[HSE06 + spin-orbit coupling] antiperovskite Sr3PbO, holes in the valence band: highest power factor over relaxation time (300 K) = 4.8 ×10¹⁰ W/(m K² s), highest power factor over relaxation time (600 K) = 9.5 ×10¹⁰ W/(m K² s), highest power factor over relaxation time (900 K) = 15 ×10¹⁰ W/(m K² s)
[r²SCAN+rVV10 with HSE06 band edges] trigonal MgCdTe2 (P3m1), Cd self-interstitial (remark: further charges may be stable): transition level above valence band (+2/+1) = 0.93 eV, transition level below conduction band (+2/+1) = 1.29 eV, transition level above valence band (+1/0) = 1.28 eV, transition level below conduction band (+1/0) = 0.94 eV
[r²SCAN shifted to the HSE06 gap] tetragonal Na4ZrMo4O16 (I4_1/a): refractive index at 589 nm (across c) = 2.00, refractive index at 589 nm (along c) = 1.98
[DFT (r2SCAN)] tetragonal PdPtAu2 (P4/mmm): nearest neighbours (Au–Au) = 2.84 Å, nearest neighbours (Pd–Pt) = 2.84 Å
[hybrid DFT (HSE06)] tetragonal FeCoAlGe (P4mm): sizes of the largest moments within atomic spheres (Co) = 0.98 μB, sizes of the largest moments within atomic spheres (Fe) = 0.31 μB
[DFT (r2SCAN)] tetragonal Sc4Co (I4_1/amd): field gradient Vzz (Sc) = -2.33 ×10²¹ V/m², field gradient's asymmetry (Sc) = 0.73, quadrupole coupling size (Sc) = 12.4 MHz, highest NQR line (Sc) = 2.51 MHz, field gradient Vzz (Co) = -14.8 ×10²¹ V/m², field gradient's asymmetry (Co) = 0.00
[HISS] monoclinic TlSbF4 (C2), biaxially strained by -2% in the (001) plane: lowest optical phonon at the zone centre (negative if imaginary) = 40.24 cm⁻¹
[DFT (r2SCAN)] HfAuGa (P-6m2), (10-10) surface, ending in half a plane of Au over Ga: work function = 4.29 eV
[DFT (r2SCAN)] PtAu2Zn (I-4m2), neutral Pt-on-Au antisite (site 2 of 2), 32-atom cell: mean outward shift of the defect site's first shell of neighbours = -0.031 Å, largest shift of a host atom = 0.068 Å
[DFT (r2SCAN)] tetragonal RhPt2Zn (P4/mmm): resistivity times mean free path along worst axis = 25.4 ×10⁻¹⁶ Ω m²
[SG4] Ca3SnF2 (Cmcm), at 1.5 GPa (remark: doubtful): hole mass (harmonic mean over directions) = 1.801 m_e
[r²SCAN with HSE06 band edges] tetragonal Y2Hf2O5Se2 (I4/mmm), F atom occupying an O lattice site, Wyckoff site 8g, x = 0, y = 0.5, z = 0.1, growth conditions minimizing the defect's E_form: formation energy with Fermi level at valence band top (charge 0) = 1.37 eV, formation energy with Fermi level at valence band top (charge -1) = 3.61 eV
[r²SCAN+rVV10] rhombohedral Y8Au3Te4Se (R-3m): field gradient Vzz (Se) = 3.34 ×10²¹ V/m², field gradient's asymmetry (Se) = 0.00
[r²SCAN-L] tetragonal ScCoC (P4_2/mmc), AFM, alternating (110) planes (remark: doubtful): magnetic moment = 0.00 μB/atom
[DFT (r2SCAN)] orthorhombic In3GaN4 (210) (Pmn2_1): surface ionization energy = 5.33 eV
[r²SCAN+rVV10 and r²SCAN] rhombohedral CaBi2Se4 (R-3m): electron Frohlich coupling = 0.824, electron polaron binding = 16 meV, electron polaron mass = 0.25 m_e, hole Frohlich coupling = 1.17, hole polaron binding = 23 meV, hole polaron mass = 0.57 m_e